DFT results

| formula | symmetry | method | CIE 1976 lightness | CIE 1976 a* coordinate | b* value | CIE 1976 a,b chroma |
|---|---|---|---|---|---|---|
| Y2MgInN | P4/mmm | r2SCAN meta-GGA | 72 | -2 | -2 | 3 |
| Ga2 Ni5 Si1 | I4/mmm, no. 139 | r2SCAN meta-GGA | 80 | 1 | 9 | 9 |
| Ni6RhIr | P-6m2 | r2SCAN meta-GGA | 86 | 0.00 | 1 | 1 |
| Ni8 Pd1 | I4/mmm, no. 139 | r2SCAN meta-GGA | 88 | 1 | 3 | 3 |
| Ag1 Ge2 Rh5 Y2 | P4/mbm, no. 127 | r2SCAN meta-GGA | 80 | 0.00 | 10 | 10 |
| Ag1 Cu1 Pd2 | R-3m, no. 166 | r2SCAN meta-GGA | 82 | 0.00 | 4 | 4 |
| Ag5 Mg3 | P4/mmm, no. 123 | r2SCAN meta-GGA | 92 | 3 | 12 | 12 |
| In1 La3 Pt1 | C2/m, no. 12 | r2SCAN meta-GGA | 80 | 0.00 | 7 | 7 |
| Ag7 Al5 Y1 | Imm2, no. 44 | r2SCAN meta-GGA | 83 | 0.00 | 1 | 1 |
| In12 Sc1 Sr3 | P4/mmm, no. 123 | r2SCAN meta-GGA | 91 | 0.00 | 4 | 4 |
| Ru2 Si4 Y3 | C2/m, no. 12 | r2SCAN meta-GGA | 72 | 1 | 1 | 1 |
| Cu5Au2Zn5 | C2/m | r2SCAN meta-GGA | 85 | 10 | 11 | 15 |
| Pd1 S1 Sc2 | Cmcm, no. 63 | r2SCAN meta-GGA | 69 | 12 | 2 | 13 |
| Ge1 Rh2 | Pnma, no. 62 | r2SCAN meta-GGA | 80 | 2 | 3 | 3 |
| Mn5 Nb1 Ta4 | P4/mmm, no. 123 | r2SCAN meta-GGA | 82 | -1 | -1 | 1 |
| Co2 In2 Ir2 Mn1 Ti1 | P-4m2, no. 115 | r2SCAN meta-GGA | 78 | 0.00 | -1 | 1 |
| Y2Cu3 | Cmcm | r2SCAN meta-GGA | 84 | -1 | 22 | 22 |
| Mg2In5 | I4/mmm | r2SCAN meta-GGA | 90 | 0.00 | -2 | 2 |
| MgAg2Ga3 | Pmc21 | r2SCAN meta-GGA | 90 | 1 | -1 | 2 |
| ZrCu2Ga3 | Cmmm | r2SCAN meta-GGA | 77 | 0.00 | 0.00 | 0.00 |
| Ga1 Ni7 P2 | I4/mmm, no. 139 | r2SCAN meta-GGA | 81 | 1 | 4 | 4 |
| Ga3 Pt4 Sc1 Y2 | P-4m2, no. 115 | r2SCAN meta-GGA | 75 | -2 | 5 | 5 |
| Ge1 N2 Zr4 | Cmcm, no. 63 | r2SCAN meta-GGA | 76 | 0.00 | 9 | 9 |
| Hf1 Pd12 Ti3 | P4/mmm, no. 123 | r2SCAN meta-GGA | 84 | -1 | 6 | 6 |